Computed values

formula	space group	system	functional	remark	result
CdCr2SnO6 (cadmium chromium tin oxide)	#146	-	r2SCAN+U	-	mean electron effective mass 0.46 electron masses
MgCd3S4 (magnesium cadmium sulfide)	#31	start: r²SCAN	G₀W₀@r2SCAN	-	least direct gap by G0W0 from r2SCAN 3.20 eV; excess of the least direct gap over the band gap by G0W0 from r2SCAN 0.00 eV
LaIr2Si2N	I4/mmm	-	r2SCAN	-	absorption of a small sphere in water (400 to 700 nm) 11 μm²/μm³; absorption of a small sphere in water (700 to 1350 nm) 11 μm²/μm³
alpha-ZnP2	#96	-	r2SCAN	-	Frohlich coupling (hole) 0.16; Frohlich coupling (electron) 0.26
MnRh3H4	Pm-3m	-	r2SCAN	-	magnetisation 1.04 T; spin polarisation at Fermi level 11 %
Cu2InGaS4 (copper indium gallium sulfide)	#82	(101) surface plane, outermost layer Cu, subsurface S, from the bulk band edges	r2SCAN	-	surface electron affinity 4.43 eV
Y2Au2Al3	C2/m	-	r2SCAN	-	absorption of a small sphere in water (400 to 700 nm) 19 μm²/μm³; absorption of a small sphere in water (700 to 1350 nm) 5.0 μm²/μm³
Ta11Ca8SbO38	#3	(20-1) surface plane	r2SCAN	perhaps lowered by a distortion	surface energy 1.10 J/m²
InS (indium sulfide)	#194	-	r2SCAN+rVV10	-	exfoliation energy 15.6 meV/Å²; exfoliation energy 51 meV/atom; layer ionisation energy 6.67 eV; layer electron affinity 4.36 eV
melt-quenched amorphous (SnO2)0.66(MgO)0.25(SiO2)0.09	-	-	r2SCAN+rVV10	a learned potential made the glass	harmonic heat capacity (500 K) 0.525 J/(g K); harmonic heat capacity (600 K) 0.545 J/(g K)
Y2Rh6B (yttrium rhodium boride)	#225	-	r2SCAN	-	field gradient Vzz (Y) 0.00 ×10²¹ V/m²; field gradient Vzz (Rh) -4.48 ×10²¹ V/m²; field gradient's asymmetry (Rh) 0.00; field gradient Vzz (B) 0.00 ×10²¹ V/m²
B2PSb	#160	neutral Sb vacancy defect (site 1 of 2), 32-site supercell, all Δμ = 0 relative to the elemental phases	PBEsol	-	formation energy 4.14 eV
chalcopyrite MgSiP2	-	-	PBEsol, with HSE06's band energies	-	acoustic phonons' share of the holes' resistance, to the nearest 5% 10 %; momentum relaxation time of holes 78 fs; hole mobility along c, where the crystal is tetragonal, trigonal or hexagonal 350 cm²/(V s); hole mobility from full matrix elements, along the best axis 350 cm²/(V s); size of the Seebeck coefficient with 10¹⁸ holes per cm³, by that model 350 μV/K; holes' density-of-states mass on HSE06's bands 0.47 mₑ
LiMnI3 (lithium manganese iodide)	#12	-	r2SCAN+U+rVV10	-	mean Bader charge (Li) 0.91 e; mean Bader charge (Mn) 1.16 e; mean Bader charge (I) -0.69 e
ScPd2Zn9	R-3m	-	r2SCAN	-	field gradient Vzz (Sc) 0.98 ×10²¹ V/m²; field gradient's asymmetry (Sc) 0.00; quadrupole coupling size (Sc) 5.23 MHz; highest NQR line (Sc) 1.12 MHz; field gradient Vzz (Pd) 1.49 ×10²¹ V/m²; field gradient's asymmetry (Pd) 0.00
Ti2Zn3Ga3 intermetallic	#47	-	r2SCAN	-	plasma frequency 4.93 eV; rms Fermi velocity 6.72 ×10⁵ m/s; resistivity times mean free path 14.6 ×10⁻¹⁶ Ω m²; lowest plasma frequency 4.80 eV; highest plasma frequency 5.07 eV; resistivity times mean free path along best axis 13.6 ×10⁻¹⁶ Ω m²